DFT results

Within r²SCAN, TaAsO5 (P4/nmm, No. 129) (uniaxial [110] strain of -3.6%) (remark: doubtful: two programs disagree under PBEsol) is found to have a min. O–1NN distance of 1.667 Å and a maximum first-shell bond length around oxygen of 2.180 Å.